compound & space group & method & remark & result \\
\hline
SrLaNiO$_4$ & I4mm, #107 & MACE-MPA-0 (machine-learned potential) & - & unit-cell volume (Z = 2) 186.3 Å³; volume per atom 13.31 Å³ \\
YCu$_3$As$_2$ & P-3m1, #164 & PET-MAD-S 1.6 (machine-learned potential) & - & unit cell volume 97.18 Å³; number of atoms in the cell 6 \\
Cd$_3$Hg$_2$S$_5$ & R3m, #160 & CAM-B3LYP & - & cell volume (hexagonal axes) 775.2 Å³; number of formula units Z 3 \\
MgCO3 & R32 & DFT (r2SCAN) & - & unit cell volume (hexagonal axes, Z = 3) 145.2 Å³ \\
InAl$_4$N$_5$ & Imm2, #44 & DFT-PBEsol & - & unit cell volume 226.7 Å³; number of formula units Z 2 \\
Nb$_5$SbSe$_3$ & Cm, #8 & r²SCAN+rVV10 & - & unit cell volume 347.9 Å³; number of atoms in the cell 18; volume per atom 19.33 Å³ \\
CoMn$_5$O$_{12}$ & C2/m, #12 & r²SCAN+U+rVV10 & - & cell volume V (Z = 2) 372.6 Å³; volume per atom 10.35 Å³ \\
KBaIrP$_2$ & Cmcm, #63 & DFT-PBE & - & conventional cell volume (Z = 4) 519.6 Å³; volume per atom 25.98 Å³ \\
Sc$_5$Pt$_4$Sn & P4/mmm, #123 & DFT (r2SCAN) & - & conventional cell volume 188.7 Å³; number of formula units Z 1 \\
MgO & Fm-3m, #225 & PET-MAD-S 1.6+D3(BJ) (machine-learned potential) & - & conventional cell volume (8 atoms) 73.11 Å³ \\
NaTl$_5$Cl$_6$ & C2/m, #12 & r²SCAN+rVV10 & - & cell volume 720.5 Å³; number of formula units Z 2 \\
NiRh2B & Pnma & DFT (r2SCAN) & - & unit cell volume (Z = 4) 182.4 Å³ \\
YC & C2/m, #12 & vdW-DF3-opt2 & - & unit cell volume (8 atoms) 153.3 Å³ \\
LaAlH6 & Fm-3m & PET-MAD-S 1.6 (machine-learned potential) & - & volume of the conventional unit cell (32 atoms) 492.4 Å³ \\
In2Al6Sb5As3 & P3m1 & DFT-PBEsol & - & cell volume V 450.3 Å³; number of formula units Z 1; volume per atom 28.15 Å³ \\
Ba$_2$CrReO$_6$ & Fm-3m, #225 & DFT-PBE & doubtful & unit cell volume (40 atoms) 518.0 Å³; volume per atom 12.95 Å³ \\
Sn$_2$S$_3$Te & P3m1, #156 & PBE+D3(BJ) & - & unit-cell volume 294.2 Å³; number of formula units Z 2 \\
Th$_2$S$_3$ & Pnma, #62 & optB86b-vdW & - & unit cell volume (Z = 4) 460.0 Å³ \\
C14H12O8S4 & P-1 & r²SCAN+rVV10 & - & cell volume V (Z = 1) 412.7 Å³ \\
PtAgCu$_2$ & I-4m2, #119 & DFT-PBEsol & - & unit cell volume (8 atoms) 109.4 Å³ \\
Rb$_2$SiSb$_2$ & Ibam, #72 & DFT (r2SCAN) & - & unit-cell volume (20 atoms) 790.4 Å³; volume per atom 39.52 Å³ \\
YPt$_2$Ga & Cmcm, #63 & DFT (r2SCAN) & - & unit cell volume 288.2 Å³; number of formula units Z 4; volume per atom 18.01 Å³ \\
Co$_2$AlSi$_2$ & P-3m1, #164 & DFT (r2SCAN) & - & conventional cell volume (Z = 1) 60.15 Å³ \\
LiCuSe & P-6m2, #187 & SevenNet-l3i5 (machine-learned potential) & - & volume of the unit cell 53.55 Å³; number of formula units Z 1 \\